Computed values

Formula  Space group  Functional  Formation energy [eV per atom]
YTiSi  P4/nmm  DFT-r2SCAN  -0.7
In4Se3 (tetraindium triselenide)  Pnnm, No. 58  DFT-HSE06  -0.5
TiAs2Te6  C2/m, No. 12  r²SCAN+rVV10  -0.2
Ba2BiInS5  Cmc21, No. 36  rVV10  -1.4